r²SCAN predicts that LiAgZrSe3 in No. 11 has a m*_DOS (electrons) of 2.1 mₑ, an effective density of states in the conduction band at 300 K of 7.5e+19 cm⁻³, a gap to the next-higher conduction band of 0.17 eV, a hole effective mass m_p* of 0.70 mₑ, a hole density-of-states effective mass of 1.8 mₑ and a valence band effective density of states N_v at 300 K of 6.2e+19 cm⁻³.
r²SCAN gives FrPH4 in Cmcm a hole effective mass along c of 0.40 mₑ, a m_h* (∥ a) of 3.0 mₑ and an effective hole mass parallel to b of 32 mₑ.
r²SCAN predicts that YbPdGa in Pnma has a volume per atom of 19 Å^3/atom.
r²SCAN predicts that Ca2Co2Si2C in No. 12 has a stiffness coefficient c11 of 153 GPa, a stiffness coefficient c12 of 58.9 GPa, a stiffness coefficient c13 of 51.8 GPa, a stiffness coefficient c22 of 194 GPa, a stiffness coefficient c23 of 36.7 GPa and a stiffness coefficient c33 of 188 GPa.
r²SCAN gives ZnSnAsP in No. 160 a m_n* parallel to the (001) plane of 0.066 mₑ and an electron m* (∥ c) of 0.11 mₑ.
GW (G0W0 from r2SCAN) predicts that C4H4TlI3N2 in No. 2 (-0.75% uniaxial strain along [010]) has a calculated direct band gap of 3.956 eV.
r2SCAN shifted to the HSE06 gap predicts that Bi2WO6 (bismuth tungstate) in No. 36 has a refractive index n_a at 589 nm of 2.44, an index of refraction along b at a wavelength of 589 nm of 2.42 and a refractive index along the c axis at 589 nm of 2.41.
r2SCAN+D3(BJ) predicts that ZnSiN2 (zinc silicon nitride) in No. 160 (at 5 GPa) has a volume strain ε_V of -2.368 %.